r²SCAN+rVV10 with HSE06 band edges run on P63mc CdS(10-10) on Pnma Ca2Ge(001) finished: valence offset (film less substrate) = -2.46 eV, conduction offset (film less substrate) = -0.964 eV
HSE run on Ba3MgTa2O9 in P-3m1, W on Ta's site finished: transition level above valence band (+1/0) = 3.57 eV, transition level below conduction band (+1/0) = 1.29 eV, transition level above valence band (0/-1) = 4.09 eV, transition level below conduction band (0/-1) = 0.76 eV, transition level above valence band (-1/-2) = 4.50 eV, transition level below conduction band (-1/-2) = 0.35 eV
r²SCAN run on cerium cadmium aluminum sulfide (Ce3CdAlS7) in P63, at a temperature of 300 K finished: frequency below which heat is carried in 100 nm grains (50%) = 36 cm-1, frequency below which heat is carried in 100 nm grains (90%) = 105 cm-1
r²SCAN+rVV10 run on potassium sodium tin iodide (K3Na3SnI8) in R-3m finished: energy of formation = -1.36 eV/atom
r²SCAN+rVV10 with HSE06 band edges run on tetragonal NbIr(101) on a cubic Mg2GeO4(111) substrate (remark: this method failed a lab check: a barrier's change between two metals on one substrate) finished: electron barrier = 0.277 eV, hole barrier = 4.97 eV
r²SCAN shifted to the HSE06 gap run on RbMgH2F in P4/mmm finished: refractive index at 589 nm (across c) = 1.72, refractive index at 589 nm (along c) = 1.63
r²SCAN+rVV10 run on Sr2SnSbS5 in Cmc21 finished: electrons per atom (filled shells, S 3p) = 4.9, band centre from the Fermi level (filled shells, S 3p) = -3.86 eV
r²SCAN+rVV10 run on Rb6Pd3Br4Cl8 in Amm2 finished: energy of formation = -1.56 eV/atom